DFT results

## Sr₂SbVO₆ (space group P4/mmm)
r2SCAN+rVV10 results
remark: another spin order may be lower
total magnetization per formula unit: 1.69 μ_B

## half-Heusler MgNiBi (space group F-43m)
DFT (r2SCAN) results
total magnetization per formula unit: 0.00 μ_B

## LiTiZn₂ (space group Fm3̄m)
DFT (PBEsol) results
total magnetization per formula unit: 0.00 μ_B

## Pb₂Al₂Sb₂Te₃ (space group R3̄m)
r2SCAN+rVV10 results
total magnetization per formula unit: 0.00 μ_B

## Fe₆Si (space group R3̄m)
DFT (PBEsol) results
total magnetization per formula unit: 11.68 μ_B

## MoOBr₃ (space group P4₂nm)
r2SCAN+rVV10 results
total magnetization per formula unit: 0.00 μ_B

## ThCo₂AsN (space group Cmcm)
DFT (r2SCAN) results
total magnetization per formula unit: 0.00 μ_B

## Ag₃BiTe₄ (space group I4̄2m)
r2SCAN+rVV10 results
total magnetization per formula unit: 0.00 μ_B

## BiCuO2 (space group P21/m)
rev-vdW-DF2 results
total magnetization per formula unit: 0.00 μ_B

## TiCo₈ (space group I4/mmm)
DFT (PBEsol) results
total magnetization per formula unit: 10.46 μ_B

## MgMn₄SeTe₄ (space group R3m)
DFT (PBEsol) results
remark: another spin order may be lower
total magnetization per formula unit: 19.54 μ_B

## Ta₃C (space group R3̄c)
DFT (r2SCAN) results
total magnetization per formula unit: 0.00 μ_B

## CoNi2Cu2 (space group I4/mmm)
vdW-DF-C09 results
remark: other calculations of this phase find no net moment
total magnetization per formula unit: 2.43 μ_B

## NaCuSe (space group P6₃/mmc)
HSE06+D3 results
total magnetization per formula unit: 0.00 μ_B

## K2TlFe3O6 (space group P1)
DFT (r2SCAN) results
total magnetization per formula unit: 0.00 μ_B

## KLuMg₆Se₄S₄ (space group P3̄m1)
DFT (r2SCAN) results
total magnetization per formula unit: 0.00 μ_B

## Co₅NiCu₄ (space group P3m1)
HSEsol results
remark: another spin order may be lower
total magnetization per formula unit: 10.13 μ_B

## ZrVCoAl (space group F4̄3m)
DFT (PBE) results
total magnetization per formula unit: 3.0 μ_B

## Sr₄Fe₄O₁₁ (space group Cmmm)
DFT (r2SCAN) results
total magnetization per formula unit: 0.00 μ_B

## LiLaSe₂ (space group R3̄m)
hybrid DFT (HSE06) results
total magnetization per formula unit: 0.00 μ_B

## CuNi3 (space group Fmmm)
hybrid DFT (HSE06) results
remark: another spin order may be lower
total magnetization per formula unit: 2.45 μ_B

## Sr₃NbFe₂S₉ (space group P3̄m1)
hybrid DFT (HSE06) results
remark: another spin order may be lower
total magnetization per formula unit: 10.03 μ_B

## NiGaSn (space group F4̄3m)
DFT (r2SCAN) results
total magnetization per formula unit: 0.00 μ_B

## ScOsSi (space group Pnma)
DFT (r2SCAN) results
total magnetization per formula unit: 0.00 μ_B

## Li₂NbOsO₆ (space group R3̄)
WC results
remark: other calculations of this phase find no net moment
total magnetization per formula unit: 1.94 μ_B

## EuCo₄P₃ (space group P4/mmm)
DFT (r2SCAN) results
remark: another spin order may be lower
total magnetization per formula unit: 6.87 μ_B

## NaFeS₂ (space group I4̄2d)
DFT (r2SCAN) results
total magnetization per formula unit: 0.00 μ_B

## ZnSc2S4 (space group Fd-3m)
DFT (r2SCAN) results
total magnetization per formula unit: 0.00 μ_B

## Ba₃MgAu₄ (space group Cmcm)
DFT (r2SCAN) results
total magnetization per formula unit: 0.00 μ_B

## V₂ZnC (space group P6₃/mmc)
DFT (r2SCAN) results
total magnetization per formula unit: 0.00 μ_B

## Al2Te2S (space group C2)
r2SCAN+rVV10 results
total magnetization per formula unit: 0.00 μ_B

## K₃PtH₆ (space group I4/mmm)
DFT (r2SCAN) results
total magnetization per formula unit: 0.00 μ_B